With r2SCAN+rVV10, we obtain for CoSc₆I₁₀ (cobalt scandium iodide) (P-1) a magnetic moment per atom of 0.06 Bohr magnetons per atom.

With r²SCAN, we obtain for Ti₃P₂Se (P6₃/mmc) (remark: the magnetic order is undecided) a magnetic moment per atom of 0.18 Bohr magnetons per atom.